1. FeMg3O4 (C2/m), gap: HSE06, wavelength: 589, thickness: 500: r2SCAN+U with independent particles and HSE06's gap, at long wavelengths static refractive index in the independent-particle approximation 1.82, static birefringence Δn (IPA) 0.015